Calculated properties

Within DFT-r2SCAN, CaNiCu2 (space group R3m, no. 160) is found to have an electronic DOS in a window of about ±0.2 eV centered on the Fermi energy of 0.435 states/eV per atom, an avg. Fermi velocity v_F of 5.803 10⁵ m/s, a Drude plasma energy ħω_p averaged over directions of 5.313 eV, a basal-plane Drude plasma energy ħω_p of 5.894 eV, an ω_p ∥ c of 3.900 eV and an orientation-averaged ρλ product of 12.19 10⁻¹⁶ Ω m².
TlSr4Al2O9 (space group I4/mmm) was studied in DFT-r2SCAN, where its charge-current spin polarization P_j equals -39 %.